formula; symmetry; theory; result
Ti3AsN2; P63/mmc; r2SCAN; "hull distance 99 meV/atom; E_coh 5.97 eV per atom; electronic density of states at the Fermi level N(E_F) 0.59 per eV per atom; unenhanced Sommerfeld coefficient γ 8.34 mJ/(mol K²); volumetric mass density 5.85 g/cm³"
ordered In0.2Ga0.8; I4/mmm, #139; r2SCAN; "hull distance 51 meV/atom; E_coh 2.70 eV per atom; electronic density of states at the Fermi level N(E_F) 0.34 per eV per atom; unenhanced Sommerfeld coefficient γ 0.81 mJ/(mol K²); volumetric mass density 6.41 g/cm³"
SrCaPd4In2; P-6m2; r2SCAN; "hull distance 21 meV/atom; E_coh 3.84 eV per atom; electronic density of states at the Fermi level N(E_F) 0.40 per eV per atom; unenhanced Sommerfeld coefficient γ 7.52 mJ/(mol K²); volumetric mass density 7.36 g/cm³"
Au4Zn5; I4/mmm; r2SCAN; "hull distance 51 meV/atom; E_coh 2.51 eV per atom; electronic density of states at the Fermi level N(E_F) 0.23 per eV per atom; unenhanced Sommerfeld coefficient γ 4.95 mJ/(mol K²); volumetric mass density 13.24 g/cm³; ΔH_f (incl. SOC) -0.176 eV per atom"
La2Cr2C3; C2/m; PBEsol+DMFT; Sommerfeld coefficient γ 11.648 mJ/(mol K²)
HfNiP; P6_3/mmc, #194; r2SCAN; "hull distance 0.0 meV/atom; E_coh 5.96 eV per atom; electronic density of states at the Fermi level N(E_F) 0.50 per eV per atom; unenhanced Sommerfeld coefficient γ 3.57 mJ/(mol K²); volumetric mass density 10.35 g/cm³; ΔH_f (incl. SOC) -1.156 eV per atom"
TiPdSi; Pnma; PET-OMAD-S (machine-learned potential); "lowest optical phonon frequency at Γ (imaginary shown as negative) 108.8 cm^-1; linear CTE α_avg (300 K) 8.985 ppm/K; Grüneisen coefficient at a temperature of 300 K 1.758; heat capacity at 300 K under constant pressure 67.44 J/(mol K); third-law entropy at 298.15 K 76.95 J/(mol K)"
tetradymite (Bi2Te2S); R-3m; r²SCAN+rVV10; "S_vib at 50 K 47.0 J/(mol K); S_vib at 100 K 107.0 J/(mol K); S_vib at 200 K 184.5 J/(mol K); S_vib at 298 K 232.5 J/(mol K); S_vib at 600 K 318.5 J/(mol K); S_vib at 1000 K 382.0 J/(mol K)"
YRh4Sn; F-43m, #216; r2SCAN; "hull distance 92 meV/atom; E_coh 5.35 eV per atom; electronic density of states at the Fermi level N(E_F) 0.78 per eV per atom; unenhanced Sommerfeld coefficient γ 11.10 mJ/(mol K²); volumetric mass density 10.08 g/cm³; ΔH_f (incl. SOC) -0.488 eV per atom"
AgAu4Zn3; P4/mmm; r2SCAN; "hull distance 18 meV/atom; E_coh 2.80 eV per atom; electronic density of states at the Fermi level N(E_F) 0.25 per eV per atom; unenhanced Sommerfeld coefficient γ 4.72 mJ/(mol K²); volumetric mass density 14.06 g/cm³; ΔH_f (incl. SOC) -0.185 eV per atom"
AgGa5S8; P-42m; r2SCAN; "S_vib at 50 K 49 J/(mol K); S_vib at 100 K 137 J/(mol K); S_vib at 200 K 295 J/(mol K); S_vib at 298 K 413 J/(mol K); S_vib at 600 K 643 J/(mol K); S_vib at 1000 K 818 J/(mol K)"
Ti5Si; R32, #155; r2SCAN; "hull distance 53 meV/atom; E_coh 4.99 eV per atom; electronic density of states at the Fermi level N(E_F) 0.73 per eV per atom; unenhanced Sommerfeld coefficient γ 10.32 mJ/(mol K²); volumetric mass density 4.58 g/cm³"
Ti4Sb2AsP; P-3m1, #164; r2SCAN; "hull distance 3 meV/atom; E_coh 4.69 eV per atom; electronic density of states at the Fermi level N(E_F) 0.36 per eV per atom; unenhanced Sommerfeld coefficient γ 6.88 mJ/(mol K²); volumetric mass density 6.05 g/cm³; ΔH_f (incl. SOC) -0.930 eV per atom"
Ba2Zn2SnAs4; C2/m, #12; r²SCAN+rVV10; "hull distance 78 meV/atom; E_coh 3.36 eV per atom; electronic density of states at the Fermi level N(E_F) 0.05 per eV per atom; unenhanced Sommerfeld coefficient γ 0.99 mJ/(mol K²); volumetric mass density 6.00 g/cm³; ΔH_f (incl. SOC) -0.747 eV per atom"
CaSc3S4; Cmmm, #65; r2SCAN; "hull distance 52 meV/atom; E_coh 5.40 eV per atom; electronic density of states at the Fermi level N(E_F) 0.48 per eV per atom; unenhanced Sommerfeld coefficient γ 9.04 mJ/(mol K²); volumetric mass density 3.36 g/cm³"
LuGeSe3; R-3, #148; r²SCAN+rVV10, harmonic; "first phonon band gap edge ratio from r2SCAN (upper/lower, 1 when there is no gap) 1.13; r2SCAN ZPE 27.3 meV/atom; harmonic vibrational entropy at 298 K from r2SCAN 190.0 J/(mol K)"